Simulation summary

compound & space group & functional & result \\
\hline
SnGaCo & I4/mmm & r²SCAN & n(Co 3d) per atom summed over filled states 8.1; mean energy of the filled cobalt 3d states measured from the Fermi level -1.71 eV; n(Ga 4s) per atom summed over filled states 1.1; mean energy of the filled gallium 4s states measured from the Fermi level -7.28 eV; n(Ga 4p) per atom summed over filled states 2.2; mean energy of the filled gallium 4p states measured from the Fermi level -5.00 eV \\
RuGd$_2$LiO$_6$ & P2$_1$/c & r²SCAN & n(O 2p) per atom summed over filled states 4.9; mean energy of the filled oxygen 2p states measured from the valence band edge -2.70 eV \\
MnTiP$_2$O$_8$ & R3 & r²SCAN+U & n(Mn 3d) per atom summed over filled states 5.1; mean energy of the filled manganese 3d states measured from the valence band edge -2.89 eV; n(Ti 3d) per atom summed over filled states 1.9; mean energy of the filled titanium 3d states measured from the valence band edge -5.84 eV; n(P 3p) per atom summed over filled states 1.0; mean energy of the filled phosphorus 3p states measured from the valence band edge -6.99 eV \\
PtRhRu & Imm2 & r²SCAN & n(Ru 4d) per atom summed over filled states 7.2; mean energy of the filled ruthenium 4d states measured from the Fermi level -3.11 eV; n(Rh 4d) per atom summed over filled states 8.2; mean energy of the filled rhodium 4d states measured from the Fermi level -3.20 eV; n(Pt 5d) per atom summed over filled states 8.8; mean energy of the filled platinum 5d states measured from the Fermi level -4.22 eV \\
InRbP$_2$Se$_6$ & P$\bar{1}$ & r²SCAN+rVV10 & n(Se 4p) per atom summed over filled states 4.5; mean energy of the filled selenium 4p states measured from the valence band edge -2.21 eV \\
ScTlCs$_2$I$_6$ & R$\bar{3}$ & r²SCAN+rVV10 & n(I 5p) per atom summed over filled states 5.5; mean energy of the filled iodine 5p states measured from the valence band edge -1.32 eV \\
CrFeRh2 & I-4m2 & r²SCAN & n(Cr 3d) per atom summed over filled states 4.9; mean energy of the filled chromium 3d states measured from the Fermi level -2.34 eV; n(Fe 3d) per atom summed over filled states 6.5; mean energy of the filled iron 3d states measured from the Fermi level -3.40 eV; n(Rh 4d) per atom summed over filled states 8.3; mean energy of the filled rhodium 4d states measured from the Fermi level -2.88 eV \\
Cs6TlSb3 & P21/m & r²SCAN+rVV10 & n(Cs 5p) per atom summed over filled states 6.0; mean energy of the filled cesium 5p states measured from the valence band edge -9.78 eV; n(Tl 6s) per atom summed over filled states 1.4; mean energy of the filled thallium 6s states measured from the valence band edge -6.36 eV; n(Tl 6p) per atom summed over filled states 2.0; n(Sb 5s) per atom summed over filled states 1.7 \\
Sn$_2$GaIn & P4/mmm & r²SCAN & n(In 5s) per atom summed over filled states 1.4; mean energy of the filled indium 5s states measured from the Fermi level -4.41 eV; n(In 5p) per atom summed over filled states 1.7; mean energy of the filled indium 5p states measured from the Fermi level -4.28 eV; n(Ga 4s) per atom summed over filled states 1.5; mean energy of the filled gallium 4s states measured from the Fermi level -4.80 eV \\
Pd$_6$Ca$_5$P$_6$ & Pmma & r²SCAN & n(Pd 4d) per atom summed over filled states 9.3; mean energy of the filled palladium 4d states measured from the Fermi level -3.47 eV; n(P 3p) per atom summed over filled states 4.1; mean energy of the filled phosphorus 3p states measured from the Fermi level -3.50 eV \\
Be$_2$(BO$_3$)(OH)·H$_2$O & Cc & r²SCAN+rVV10 & n(H 1s) per atom summed over filled states 0.4; mean energy of the filled hydrogen 1s states measured from the valence band edge -5.72 eV; n(B 2p) per atom summed over filled states 1.1; mean energy of the filled boron 2p states measured from the valence band edge -4.39 eV; n(O 2p) per atom summed over filled states 5.0; mean energy of the filled oxygen 2p states measured from the valence band edge -2.92 eV \\
TiIn$_2$LiCl$_6$ & P$\bar{1}$ & r²SCAN+U & n(In 5s) per atom summed over filled states 2.0; mean energy of the filled indium 5s states measured from the valence band edge -2.28 eV; n(In 5p) per atom summed over filled states 0.7; n(Ti 3d) per atom summed over filled states 2.4; mean energy of the filled titanium 3d states measured from the valence band edge -2.67 eV; n(Cl 3p) per atom summed over filled states 5.5 \\
C$_{21}$H$_{30}$AuF$_6$Sb & R3 & r²SCAN+rVV10 & n(Au 5d) per atom summed over filled states 9.3; mean energy of the filled gold 5d states measured from the valence band edge -2.53 eV; n(C 2p) per atom summed over filled states 2.9; mean energy of the filled carbon 2p states measured from the valence band edge -3.74 eV; n(Sb 5s) per atom summed over filled states 0.6; mean energy of the filled antimony 5s states measured from the valence band edge -9.31 eV \\
La2Zn5In & Cmcm & r²SCAN & n(In 5s) per atom summed over filled states 1.3; mean energy of the filled indium 5s states measured from the Fermi level -5.50 eV; n(In 5p) per atom summed over filled states 2.8; mean energy of the filled indium 5p states measured from the Fermi level -1.58 eV \\
Cs2Rb2RhO4 & C2/m & r²SCAN & n(O 2p) per atom summed over filled states 5.1; mean energy of the filled oxygen 2p states measured from the valence band edge -1.98 eV \\
Ru$_4$Ti$_5$Hf & P4/mmm & r²SCAN & n(Hf 5d) per atom summed over filled states 3.3; mean energy of the filled hafnium 5d states measured from the Fermi level -1.37 eV; n(Ti 3d) per atom summed over filled states 2.8; mean energy of the filled titanium 3d states measured from the Fermi level -2.31 eV; n(Ru 4d) per atom summed over filled states 7.4; mean energy of the filled ruthenium 4d states measured from the Fermi level -2.93 eV \\
In$_2$Mn$_3$Sb$_3$O$_{14}$ & C2/m & r²SCAN+U & n(Mn 3d) per atom summed over filled states 5.0; mean energy of the filled manganese 3d states measured from the valence band edge -3.10 eV; n(In 5s) per atom summed over filled states 0.6; mean energy of the filled indium 5s states measured from the valence band edge -5.87 eV; n(In 5p) per atom summed over filled states 0.7; mean energy of the filled indium 5p states measured from the valence band edge -4.36 eV \\
C$_5$H$_{11}$NO$_2$ & P2$_1$/c & r²SCAN+rVV10 & n(N 2p) per atom summed over filled states 4.2; mean energy of the filled nitrogen 2p states measured from the valence band edge -4.30 eV \\
AgInSe2 & Pna21 & r²SCAN+rVV10 & n(Ag 4d) per atom summed over filled states 9.8; mean energy of the filled silver 4d states measured from the valence band edge -3.16 eV; n(In 5s) per atom summed over filled states 1.0; mean energy of the filled indium 5s states measured from the valence band edge -6.32 eV; n(In 5p) per atom summed over filled states 1.6; n(Se 4p) per atom summed over filled states 4.7 \\
In$_4$Ag$_2$Ca$_3$ & C2/m & r²SCAN & n(Ag 4d) per atom summed over filled states 9.8; mean energy of the filled silver 4d states measured from the Fermi level -4.87 eV; n(In 5s) per atom summed over filled states 1.3; mean energy of the filled indium 5s states measured from the Fermi level -5.56 eV; n(In 5p) per atom summed over filled states 2.8; mean energy of the filled indium 5p states measured from the Fermi level -2.02 eV \\
NiMg$_2$Y & Cmcm & r²SCAN & n(Y 4d) per atom summed over filled states 2.5; mean energy of the filled yttrium 4d states measured from the Fermi level -1.73 eV; n(Ni 3d) per atom summed over filled states 9.0; mean energy of the filled nickel 3d states measured from the Fermi level -1.69 eV \\
Zn$_4$ZrMg$_2$ & Immm & r²SCAN & n(Zr 4d) per atom summed over filled states 3.7; mean energy of the filled zirconium 4d states measured from the Fermi level -1.86 eV; n(Zn 3d) per atom summed over filled states 10; mean energy of the filled zinc 3d states measured from the Fermi level -7.55 eV \\
BaN$_2$F & Pmmn & r²SCAN & n(Ba 5p) per atom summed over filled states 5.9; mean energy of the filled barium 5p states measured from the Fermi level -14.14 eV; n(N 2p) per atom summed over filled states 3.4; mean energy of the filled nitrogen 2p states measured from the Fermi level -7.20 eV; n(F 2p) per atom summed over filled states 5.7; mean energy of the filled fluorine 2p states measured from the Fermi level -6.38 eV \\
CuPt$_3$Mn$_2$ & Pmmm & r²SCAN & n(Mn 3d) per atom summed over filled states 5.5; mean energy of the filled manganese 3d states measured from the Fermi level -3.10 eV; n(Pt 5d) per atom summed over filled states 9.1; mean energy of the filled platinum 5d states measured from the Fermi level -3.36 eV; n(Cu 3d) per atom summed over filled states 9.7; mean energy of the filled copper 3d states measured from the Fermi level -2.30 eV \\